At the DFT (r2SCAN) level, LaPtRhSi (No. 63) shows a unit cell volume (Z = 4) of 310.4 Å³.
According to DFT (r2SCAN), AgAu (No. 194) has a unit cell volume of 69.62 Å³ and a number of atoms in the cell of 4.